Calculated properties

HSE06 gives oxygen at the nitrogen position (O_N) in pyrite-type SiN2 a (0/1+) charge transition level above the VBM of 1.85 eV, a (0/1+) charge transition level below the CBM of 4.89 eV, a (1-/0) charge transition level above the VBM of 2.38 eV and a (1-/0) charge transition level below the CBM of 4.35 eV.